Crystal; Symmetry; Functional; Result
AlZn2CuSr; Imm2; r2SCAN meta-GGA; "plasma energy 5.74 eV; rms band velocity at the Fermi level 7.01 ×10⁵ m/s; ρ0λ product 11.3 ×10⁻¹⁶ Ω m²; lowest free-carrier plasma energy 4.98 eV; highest plasma frequency ωp in any direction 6.14 eV; figure of merit ρλ along the optimal transport axis 9.70 ×10⁻¹⁶ Ω m²"
Y4Se3S2(201); C2/m; r2SCAN meta-GGA; surface energy γ 0.5 J m-2
K2Rb2OBr2; I4/mmm; DFT (PBEsol); "elastic constant C33 31.35 GPa; elastic constant C44 4.56 GPa; ν_VRH 0.284; longitudinal sound speed in the polycrystalline material 2.977 km/s; vt (polycrystal) 1.636 km/s; ΘD (elastic) 170.0 K"
Al2Ag3La; P6/mmm; r2SCAN meta-GGA; "spectral reflectance R(λ) at 450 nm 43 %; spectral reflectance R(λ) at 550 nm 58 %; spectral reflectance R(λ) at 633 nm 60 %; spectral reflectance R(λ) at 650 nm 59 %"
IrFe3; R-3m; r2SCAN meta-GGA; "spectral reflectance R(λ) at 450 nm 52 %; spectral reflectance R(λ) at 550 nm 56 %; spectral reflectance R(λ) at 633 nm 60 %; spectral reflectance R(λ) at 650 nm 61 %"
Pnma BaBr2(100) on Ia-3 Sc2O3(100); -; r2SCAN+rVV10 with HSE06 band edges; "valence-band offset (film minus the substrate) 0.204 eV; conduction-band offset (film minus the substrate) -0.289 eV"
In2Ag2SiSe6; Cc; HSE06 with spin–orbit coupling; "largest principal value of the undoped σ/τ tensor at 900 K 0.0010 ×10¹⁸ per Ω m s; second-largest eigenvalue of the σ/τ tensor at zero doping and 900 K 0.00095 ×10¹⁸ per Ω m s; σ3/τ (undoped, 900 K) 0.00092 ×10¹⁸ per Ω m s"
PuK3Rb3Br8; R-3m; r2SCAN+U; "Vzz(Rb) -1.71 ×10²¹ V/m²; Rb quadrupolar asymmetry parameter ηQ 0.70; absolute value of the nuclear quadrupole coupling constant of rubidium 5.53 MHz; Rb NQR frequency ν_NQR (highest line) 2.98 MHz; Vzz(K) 0.59 ×10²¹ V/m²; K quadrupolar asymmetry parameter ηQ 0.53"